Computed values

* anduoite (RuAs₂): strained cells' stresses (r2SCAN) longitudinal elastic stiffness given to AMSET 322 GPa
* delafossite AgAlO₂ in R3̄m, temperature: 300, carriers: electrons, doping: 19: r2SCAN meta-GGA longitudinal elastic stiffness given to AMSET 259 GPa
* Sn₂Sb₂Te₅ in P3̄m1: strained cells' stresses (r2SCAN+rVV10) longitudinal elastic stiffness given to AMSET 67 GPa
* CuGaSiSe4 in I-4: strained cells' stresses (r2SCAN) longitudinal elastic stiffness given to AMSET 81 GPa
* Zn₂GaO₂N in Cmc2₁: strained cells' stresses (r2SCAN) longitudinal elastic stiffness given to AMSET 243 GPa
* InSbTeSe2 in R3m, temperature: 900, bands: hse06, carriers: holes, doping: 19: strained cells' stresses (r2SCAN) longitudinal elastic stiffness given to AMSET 40 GPa
* PbCuAsO₄ in P2/c, temperature: 600, bands: hse06, carriers: electrons, doping: 19: strained cells' stresses (r2SCAN+U+rVV10) longitudinal elastic stiffness given to AMSET 74 GPa
* BaLa₂ZnS₅ in I4/mcm: strained cells' stresses (r2SCAN) longitudinal elastic stiffness given to AMSET 109 GPa
* SrCdO2 in R-3m, temperature: 600, bands: hse06, carriers: holes, doping: 21: strained cells' stresses (r2SCAN) longitudinal elastic stiffness given to AMSET 173 GPa
* Au₄WO₅ in I4, temperature: 600, bands: hse06, carriers: holes, doping: 19: strained cells' stresses (r2SCAN+U) longitudinal elastic stiffness given to AMSET 175 GPa
* ZnSb₂ in P4₁2₁2, temperature: 600, bands: hse06, carriers: electrons, doping: 19: strained cells' stresses (r2SCAN+rVV10) longitudinal elastic stiffness given to AMSET 80 GPa